{"formula": "Na2BaCrO4", "sg": "I-42m", "xc": "r²SCAN+U", "effective mass of conduction electrons within the a–b plane [m_e]": 4.1, "c-axis electron effective mass [m_e]": 10}
{"formula": "ZrS2I2", "case": "Te substituting for S (site 2 of 2) in a sheet, 1 in 12", "xc": "DFT-HSE06", "energy of substitution [eV]": 0.72}
{"formula": "Fe7Ga", "sg": "I4/mmm", "xc": "DFT-r2SCAN", "mass density [g/cc]": 8.05, "formation energy with respect to competing phases [meV/atom]": 3, "cohesive energy (E_coh) [eV per atom]": 4.50, "total density of states (TDOS) at EF [per eV per atom]": 0.53}
{"formula": "BiMnCl6", "sg": "C2", "xc": "r²SCAN+U+rVV10", "energy above the convex hull [meV/atom]": 31, "mass density [g/cc]": 3.67, "DFT+SOC formation energy [eV per atom]": -1.114}
{"formula": "RbV5S8", "sg": "Cm", "xc": "DFT-r2SCAN", "average net Bader charge per Rb atom [e]": 0.83, "average net Bader charge per V atom [e]": 1.51, "average net Bader charge per S atom [e]": -1.05}
{"formula": "Zr2AuAg", "sg": "Pmmm", "xc": "OFR2", "DOS within ~0.2 eV of EF [states/eV per atom]": 1.015, "Fermi-surface average of vF [10⁵ m/s]": 4.458}
{"formula": "Sr2CuBi", "sg": "Fm-3m", "xc": "PET-MAD-S 1.6+D3(BJ) (machine-learned potential)", "νH": 0.292, "longitudinal wave speed cL in a polycrystal [km s⁻¹]": 2.920, "transverse elastic wave velocity in the polycrystal [km s⁻¹]": 1.581, "elastic Debye temperature θD [K]": 168.0}
{"formula": "iron diboride (FeB2)", "sg": "P6/mmm", "xc": "DFT-r2SCAN", "bulk modulus K [GPa]": 210}
{"formula": "Rb2PbHgCl6", "sg": "R-3", "xc": "r²SCAN+rVV10", "effective hole mass parallel to the ab plane [m_e]": 0.64, "m*h,∥c [m_e]": 0.73}
{"formula": "Ba6PTe2Br3", "sg": "C2/m", "xc": "r²SCAN+rVV10", "plasma energy ħω_p [eV]": 2.92, "root mean square (RMS) electron velocity on the Fermi surface [×10⁵ m/s]": 5.90, "ρλ [×10⁻¹⁶ Ω m²]": 35.0, "minimum unscreened plasma frequency [eV]": 2.73, "ħω_p (max) [eV]": 3.04, "best-axis ρλ [×10⁻¹⁶ Ω m²]": 32.9}
{"formula": "CaCrP2O7", "sg": "P-1", "xc": "r²SCAN+U", "antiferromagnetic ordering temperature [K]": 7.1, "mean-field ordering temperature [K]": 41, "ΘCW [K]": -31, "energy width of the spin-wave spectrum [meV]": 3.9, "maximum magnon velocity v_max [km s⁻¹]": 1.3, "lowest spin-wave speed c_min [km s⁻¹]": 0.53}
{"formula": "CaTi2Ir2", "sg": "I4/mmm", "case": "at 7.5 GPa", "xc": "DFT-HSE06", "theoretical VBM–CBM gap [eV]": 0.00}
{"formula": "HgCd2S3", "sg": "Cc", "xc": "r²SCAN+SOC", "remark": "The undoped crystal's own electrons and holes change the coefficient by 10 μV/K or more up to 10¹⁸ per cm³ at 900 K, and the second set's often at heavier doping and lower temperature too. Those values hang on the gap, and on giving electrons and holes the same relaxation time. r2SCAN usually makes a gap too narrow. HSE06 gives these bands a gap of 1.51 eV", "intrinsic electrical conductivity in the most conductive direction divided by the relaxation time at 600 K [×10¹⁸ per Ω m s]": 0.00071, "intrinsic electrical conductivity in the most conductive direction divided by the relaxation time at 900 K [×10¹⁸ per Ω m s]": 0.026, "undoped σ/τ along the second-best conducting axis at 600 K [×10¹⁸ per Ω m s]": 0.00070, "undoped σ/τ along the second-best conducting axis at 900 K [×10¹⁸ per Ω m s]": 0.025, "electrical conductivity divided by relaxation time (undoped, third-best conducting axis, 600 K) [×10¹⁸ per Ω m s]": 0.00069, "electrical conductivity divided by relaxation time (undoped, third-best conducting axis, 900 K) [×10¹⁸ per Ω m s]": 0.025}
{"formula": "Ta3Nb on amorphous ZrO2", "xc": "r²SCAN with HSE06 band edges", "remark": "a learned potential made the glass; doubtful", "p-type Schottky barrier [eV]": 3.981}
{"formula": "SrCaAgAs", "sg": "F-43m", "xc": "MACE-MPA-0 (machine-learned potential)", "remark": "without LO-TO splitting", "highest Γ-point phonon frequency [1/cm]": 138}
{"formula": "Y4SnSb3", "sg": "Pm-3m", "xc": "r²SCAN+rVV10", "unscreened Drude plasma energy [eV]": 3.17, "lowest-energy plasmon [eV]": 14.72, "solar-weighted absorptance of an optically thick sample [%]": 59, "luminous transmittance of a 10 nm thick film [%]": 45, "interband ε2 averaged over 800–2500 nm": 17}
{"formula": "ordered Ca3In1.5Al0.5", "sg": "P2_1/m", "xc": "DFT-r2SCAN", "nearest-neighbour Ca–Al distance [Å]": 3.06, "nearest-neighbour Ca–In distance [Å]": 3.22}
{"formula": "Ru4Ir3 (10-10) surface", "sg": "P6_3/m", "xc": "DFT-r2SCAN", "surface energy σ [J m⁻²]": 3.37}
{"formula": "SrCaCrNbO6", "sg": "Pc", "xc": "r²SCAN+U", "energy above the convex hull [meV/atom]": 13, "mass density [g/cc]": 5.15}
{"formula": "C2H4B7N7", "sg": "Pm", "xc": "DFT-r2SCAN", "electronic contribution to the dielectric constant from r2SCAN": 3.59}
{"formula": "AgAlSe2(110) [I-42d]/AgGaSe2(110) [I-42d], fit 2", "xc": "r²SCAN+rVV10 with dielectric-dependent hybrid r²SCAN band edges", "remark": "not checked against measurements", "hole barrier from AgAlSe2 into AgGaSe2 [eV]": -0.41, "electron barrier from AgGaSe2 into AgAlSe2 [eV]": 0.77}
{"formula": "CdS0.75Te0.25", "sg": "P63mc", "case": "random alloy", "xc": "r²SCAN+rVV10", "average Cd–S nearest-neighbor distance [Å]": 2.55, "average Cd–Te nearest-neighbor distance [Å]": 2.78}
{"formula": "Ba2ZnO2F2 (1 0 5) surface", "sg": "I4/mmm", "case": "terminated by half a plane of O over BaF", "xc": "DFT-r2SCAN", "lowest empty surface level below the bottom of the conduction band [eV]": 0.42, "directionally averaged tensile surface stress [N/m]": -0.3}
{"formula": "YPt3P", "sg": "P4mm", "xc": "DFT-r2SCAN", "bulk modulus K [GPa]": 184}
{"formula": "RbAuAl2Te4", "sg": "P-1", "xc": "DFT-r2SCAN", "formation energy per atom [eV per atom]": -0.62}
{"formula": "BiNiIrO6", "sg": "P4_2nm", "xc": "DFT-HSE06", "theoretical VBM–CBM gap [eV]": 1.30}
{"formula": "Pt5Cu2Ge", "sg": "Pbam", "xc": "DFT-r2SCAN", "electronic DOS at the Fermi energy [per eV per atom]": 0.65}
{"formula": "Rb2NaZnF6", "sg": "Fm-3m", "xc": "DFT-r2SCAN", "nearest-neighbour Zn–F distance [Å]": 1.94, "nearest-neighbour Na–F distance [Å]": 2.26, "nearest-neighbour Rb–F distance [Å]": 2.98}
{"formula": "Mn2Mo2Cr3Ru", "sg": "Pmmm", "case": "at 6 GPa", "xc": "DFT-PBEsol", "remark": "doubtful", "first-shell Mn bond distance (max.) [Å]": 2.945, "ΔV/V [%]": -2.765}
{"formula": "LiMgCoB6", "sg": "Pmma", "xc": "DFT-PBEsol", "mass density [g/cc]": 3.47, "formation energy with respect to competing phases [meV/atom]": 77, "total density of states (TDOS) at EF [per eV per atom]": 0.31}
{"formula": "monoclinic silver orthovanadate (1 1 -1) surface", "case": "atoms: as cut, against: SiC", "xc": "DFT-r2SCAN", "surface ionization energy (IE) calculated with a semilocal XC functional [eV]": 5.36, "surface semi-local DFT electron affinity (EA) [eV]": 3.95}
{"formula": "MgFe2AlN4", "sg": "I-4", "case": "(112) surface", "xc": "DFT-r2SCAN", "surface energy σ [J m⁻²]": 1.47}